Simulation summary

Calculations on Mg4RhPt in C2/m with DFT (r2SCAN) yield a conventional cell volume (12 atoms) of 206.5 Å³.
With r2SCAN+rVV10, we obtain for BiNbO3 in P21 a conventional cell volume of 992.4 Å³ and a number of formula units Z of 12.